Simulation summary

Task: estimate the r2SCAN+rVV10 result for LaSiBi (Cmcm).
Answer: total magnetization per formula unit 0.00 μ_B